1. Ti$_{2}$CSi (Pmn2$_{1}$): PET-OMat-S (machine-learned potential) unit cell volume (Z = 2) 98.23 Å³
2. NaGe2N3 (C2/c): r2SCAN unit cell volume 1190 Å³, number of atoms in the cell 96
3. V-Ni-Ga compound VNiGa (F$\bar{4}$3m): r2SCAN unit cell volume 167.9 Å³, number of atoms in the cell 12, volume per atom 13.99 Å³
4. tantalum copper germanide TaCuGe$_{2}$ (P4/nmm): HSE06 cell volume (8 atoms) 120.8 Å³